Calculated properties

Zn$_3$Sb$_2$ (zinc antimonide) (Pn$\bar{3}$m) by SevenNet-0 (machine-learned potential) => unit cell volume 259.9 Å³, number of formula units Z 2
Cu2Be2O5 (Pmna) by r2SCAN => volume of the conventional unit cell 333.7 Å³, number of formula units Z 4, volume per atom 9.270 Å³
AlZn$_2$SbO$_6$ (R3) by MACE-MPA-0 (machine-learned potential) => cell volume V (hexagonal axes, Z = 3) 313.6 Å³
Ce(HSO$_4$)$_3$ (P6$_3$) by r²SCAN+U => volume of the unit cell (38 atoms) 454.1 Å³
karrooite (MgTi$_2$O$_5$) by LDA => cell volume 350.7 Å³, number of atoms in the cell 32
AlB2-type TaB$_2$ (P6/mmm) by HSE06 => volume of the conventional unit cell 27.21 Å³, number of atoms in the cell 3
B2 RbCl by r²SCAN+rVV10 => conventional cell volume (Z = 1) 58.68 Å³
Hf$_2$Te$_5$ (hafnium telluride) (C2/m) by r²SCAN+rVV10 => volume of the conventional unit cell 1766 Å³, number of formula units Z 8
hexagonal Na$_3$Sb by r2SCAN => unit cell volume 232.2 Å³, number of atoms in the cell 8
CdZn$_2$S$_3$ (cadmium zinc sulfide) (P3m1) by Stillinger-Weber (force field) => unit-cell volume 128.1 Å³, number of formula units Z 1
MgWO$_3$(TeO$_3$) (R3) by r²SCAN+rVV10 => cell volume V (hexagonal axes) 373.7 Å³, number of atoms in the cell 27
LiNbF6 (Fm-3m) by SevenNet-l3i5+D3(BJ) (machine-learned potential) => unit-cell volume 493.1 Å³, number of formula units Z 4